DFT results

| crystal | symmetry | theory | result |
|---|---|---|---|
| tetragonal Ge$_{2}$MnTi$_{2}$ | #127 | r2SCAN | Ti 3d orbital occupancy per atom 3.0; occupied Ti 3d band center relative to the Fermi level -1.74 eV; Mn 3d orbital occupancy per atom 5.7; occupied Mn 3d band center relative to the Fermi level -2.60 eV; Ge 4s orbital occupancy per atom 1.4; occupied Ge 4s band center relative to the Fermi level -9.46 eV |
| orthorhombic Au$_{2}$Cu$_{3}$La$_{3}$ | #63 | r2SCAN | Au 5d orbital occupancy per atom 9.6; occupied Au 5d band center relative to the Fermi level -5.26 eV |
| orthorhombic AgScSeSrTe$_{2}$ | #63 | r²SCAN+rVV10 | Te 5p orbital occupancy per atom 4.9; DOS-weighted average of E − E$_{VBM}$ over occupied Te 5p states -2.46 eV; Se 4p orbital occupancy per atom 5.0; DOS-weighted average of E − E$_{VBM}$ over occupied Se 4p states -3.11 eV |
| rhombohedral Au$_{6}$ORb$_{12}$ | #148 | r2SCAN | Rb 4p orbital occupancy per atom 6.0; occupied Rb 4p band center relative to the Fermi level -13.10 eV; Au 5d orbital occupancy per atom 9.9; occupied Au 5d band center relative to the Fermi level -4.17 eV; O 2p orbital occupancy per atom 5.3; occupied O 2p band center relative to the Fermi level -1.83 eV |
| tetragonal B$_{2}$GaNi$_{5}$Sc$_{2}$ | #127 | r2SCAN | Ga 4p orbital occupancy per atom 2.6; occupied Ga 4p band center relative to the Fermi level -3.67 eV; B 2p orbital occupancy per atom 2.8; occupied B 2p band center relative to the Fermi level -4.42 eV |
| orthorhombic Ga$_{4}$IrLa$_{2}$Rh | #38 | r2SCAN | Ir 5d orbital occupancy per atom 8.0; occupied Ir 5d band center relative to the Fermi level -2.86 eV; Ga 4s orbital occupancy per atom 1.1; occupied Ga 4s band center relative to the Fermi level -6.68 eV; Ga 4p orbital occupancy per atom 2.0; occupied Ga 4p band center relative to the Fermi level -2.97 eV |
| La5Sn2Sb2 | Cmce | r²SCAN+rVV10 | La 5d orbital occupancy per atom 2.1; occupied La 5d band center relative to the Fermi level -1.95 eV; La 4f orbital occupancy per atom 0.1; occupied La 4f band center relative to the Fermi level -1.57 eV; Sn 5s orbital occupancy per atom 1.3; occupied Sn 5s band center relative to the Fermi level -7.12 eV |
| Ba2Cu(BO3)2 | C2/m | r²SCAN+U | O 2p orbital occupancy per atom 5.1; DOS-weighted average of E − E$_{VBM}$ over occupied O 2p states -2.72 eV |
| monoclinic CaLa$_{2}$MoO$_{6}$ | #14 | r²SCAN+U | O 2p orbital occupancy per atom 4.9; DOS-weighted average of E − E$_{VBM}$ over occupied O 2p states -3.31 eV |
| tetragonal MoRhTi$_{2}$ | #123 | r2SCAN | Ti 3d orbital occupancy per atom 2.8; occupied Ti 3d band center relative to the Fermi level -1.89 eV; Mo 4d orbital occupancy per atom 5.5; occupied Mo 4d band center relative to the Fermi level -1.73 eV; Rh 4d orbital occupancy per atom 8.3; occupied Rh 4d band center relative to the Fermi level -3.25 eV |
| PrAl2Si2 | P-3m1 | r2SCAN | Pr 5d orbital occupancy per atom 2.3; occupied Pr 5d band center relative to the Fermi level -2.77 eV; Al 3p orbital occupancy per atom 1.9; occupied Al 3p band center relative to the Fermi level -4.75 eV; Si 3p orbital occupancy per atom 3.1; occupied Si 3p band center relative to the Fermi level -3.32 eV |
| orthorhombic AsBiSr | #63 | r²SCAN+rVV10 | As 4p orbital occupancy per atom 4.0; occupied As 4p band center relative to the Fermi level -2.79 eV |
| cubic Mo$_{7}$Nb$_{9}$ | #221 | r2SCAN | Nb 4d orbital occupancy per atom 4.2; occupied Nb 4d band center relative to the Fermi level -1.99 eV; Mo 4d orbital occupancy per atom 5.3; occupied Mo 4d band center relative to the Fermi level -1.95 eV |
| PtSe2 | R-3m | r²SCAN+rVV10 | Pt 5d orbital occupancy per atom 8.4; DOS-weighted average of E − E$_{VBM}$ over occupied Pt 5d states -4.40 eV; Se 4p orbital occupancy per atom 4.3; DOS-weighted average of E − E$_{VBM}$ over occupied Se 4p states -3.81 eV |
| Pt5AgGe | P4/mmm | r2SCAN | Pt 5d orbital occupancy per atom 9.0; occupied Pt 5d band center relative to the Fermi level -2.94 eV; Ag 4d orbital occupancy per atom 9.8; occupied Ag 4d band center relative to the Fermi level -4.33 eV; Ge 4s orbital occupancy per atom 1.4; occupied Ge 4s band center relative to the Fermi level -9.93 eV |
| dysprosium rhodium silicide DyRh5Si3 | P6_3/m | r2SCAN | Dy 5d orbital occupancy per atom 2.1; occupied Dy 5d band center relative to the Fermi level -3.01 eV; Rh 4d orbital occupancy per atom 8.4; occupied Rh 4d band center relative to the Fermi level -3.00 eV; Si 3p orbital occupancy per atom 2.7; occupied Si 3p band center relative to the Fermi level -4.27 eV |